Calculated properties

rev-vdW-DF2 predicts that W4N8H7 in R3m has a net magnetic moment μ of 0.0 μB/atom.

r²SCAN predicts that Sc4Co3In in P4/mmm has a principal EFG component V_zz at the In site of -7.79 ×10²¹ V/m², an In-site field-gradient asymmetry parameter of 0.00, an absolute value of eQV_zz/h at the indium nucleus of 145 MHz and a highest-frequency In NQR line of 24.2 MHz.